DFT results

compound	symmetry	method	volume [Å³/atom]
InGaF4	#12	DFT (r2SCAN)	14.5
Ac2MgIrO6	P21/c	DFT (r2SCAN)	12.9